DFT (r2SCAN) gives PdNa2H2 (space group I4/mmm, no. 139) an electric field gradient (EFG) Vzz at sodium nuclei of 0.59 ×10²¹ V/m², an EFG asymmetry parameter η at the Na site of 0.00, a Na quadrupolar coupling constant CQ (absolute value) of 1.49 MHz, a highest zero-field quadrupole resonance frequency of the Na nuclei of 0.745 MHz, an electric field gradient (EFG) Vzz at palladium nuclei of -20.3 ×10²¹ V/m² and an EFG asymmetry parameter η at the Pd site of 0.00.
mBEEF predicts that Zr3Nb5Si8 (space group Pm) (remark: doubtful: it includes the strain energy of another functional's geometry) has a formation energy of -0.64 eV atom⁻¹.
DFT (r2SCAN) gives Y2La2Ca7O9 (space group I4/mmm, no. 139) a V/N of 16.0 Å³/atom.
r²SCAN+rVV10 gives MgLa3N (space group Pm-3m, no. 221) a bulk elastic modulus of 60 GPa.
DFT (r2SCAN) gives Ga4CaSrO8 (space group Imm2, no. 44) (at 300 K) a Λ_median of heat-carrying phonons of 5.6 nm, a median speed of heat-carrying phonons of 2.4 km/s and a median τph (heat carriers) of 2.3 ps.
r²SCAN with hybrid band edges gives amorphous Hf0.7Ge0.3O2 on monolayer MoSe2 (remark: a learned potential made the glass; this method failed its lab check) a conduction-edge offset (Hf0.7Ge0.3O2 minus MoSe2) of 1.415 eV and a valence-edge offset (barrier for holes from MoSe2 into Hf0.7Ge0.3O2) of 2.844 eV.
hybrid DFT (HSE06) gives thortveitite-type Mg2As2O7 (space group C2/m, no. 12) (+2% uniaxial strain along [010]) a calculated smallest direct gap of 5.340 eV, a harmonic mean of the directional hole effective masses of 1.370 mₑ and a median energy of optical transitions of 12.54 eV.
r²SCAN+rVV10 gives I4/mmm In(101) on F-43m GaSb(111)A (remark: this method failed a lab check: work of separation) an ideal work of separation of 1.07 J/m2.